First-principles data

compound & space group & theory & result \\
\hline
RbBaBiF6 & Imm2 & r²SCAN & cell volume V (18 atoms) 331.2 Å³ \\
Ca₃Mg₂Cu₂As₄ & P3̄m1, no. 164 & r²SCAN & cell volume V (11 atoms) 234.1 Å³; volume per atom 21.28 Å³ \\
mercury(II) fluoride (HgF₂) & P6̄2m, no. 189 & r2SCAN+rVV10 & cell volume V (9 atoms) 113.4 Å³ \\
BaCaSi & Pnma, no. 62 & MACE-MPA-0+D3(BJ) (machine-learned potential) & cell volume V (Z = 4) 378.9 Å³ \\
HfCuGa₂ & P4/mmm, no. 123 & LDA & cell volume V (Z = 1) 59.65 Å³ \\
cubic perovskite strontium molybdate(IV) & - & r²SCAN & cell volume V (Z = 1) 63.35 Å³ \\
wurtz-stannite MgCu₂SiS₄ & - & HSE & cell volume V (Z = 2) 302.8 Å³ \\
V₈Pd & I4/mmm, no. 139 & r²SCAN & cell volume V 240.8 Å³; number of formula units Z 2 \\
Ga2Al4Si5P5 & R3m & r²SCAN & cell volume V (hexagonal axes) 985.9 Å³; number of atoms in the cell 48; volume per atom 20.54 Å³ \\
CsNaBa4Ta6O20 & P4mm & r2SCAN+rVV10 & cell volume V (32 atoms) 488.3 Å³; volume per atom 15.26 Å³ \\
AgCuGa₂Se₄ & Amm2, no. 38 & GGA-PBEsol & cell volume V (Z = 2) 366.4 Å³ \\
LiUI₆ & C2, no. 5 & r2SCAN+rVV10 & cell volume V 634.1 Å³; number of formula units Z 2 \\
Pd₄Ni₃ & R3̄m, no. 166 & GGA-PBEsol & cell volume V (hexagonal axes, Z = 3) 272.9 Å³; volume per atom 12.99 Å³ \\
TaSi & Cmmm, no. 65 & GGA-PBEsol & cell volume V 61.76 Å³; number of atoms in the cell 4 \\
CsMgF3 & Pm-3m & HSE & cell volume V (5 atoms) 74.63 Å³; volume per atom 14.93 Å³ \\
Ba₂TiSnO₆ & P4/mmm, no. 123 & LAK & cell volume V 138.0 Å³; number of atoms in the cell 10 \\
TaTiMo₁₀ & P1̄, no. 2 & HSE & cell volume V (12 atoms) 186.9 Å³; volume per atom 15.57 Å³ \\
YbYCl6 & C2 & r2SCAN+rVV10 & cell volume V 466.2 Å³; number of atoms in the cell 16 \\
Nb₂FeB₂ & P4/mbm, no. 127 & r²SCAN & cell volume V 114.3 Å³; number of atoms in the cell 10 \\
WSiC₂ & P6₃mc, no. 186 & PET-MAD-S 1.6 (machine-learned potential) & cell volume V (8 atoms) 91.35 Å³ \\
AgAlSeS & I212121 & GGA-PBEsol & cell volume V 356.3 Å³; number of atoms in the cell 16; volume per atom 22.27 Å³ \\
RbBiF₄ & Cmc2₁, no. 36 & r²SCAN & cell volume V (24 atoms) 513.4 Å³ \\
In₂AlGaSb₄ & P3m1, no. 156 & PET-OMAD-S (machine-learned potential) & cell volume V (8 atoms) 253.0 Å³ \\
V₄Pt & C2/m, no. 12 & r²SCAN & cell volume V (Z = 2) 135.1 Å³ \\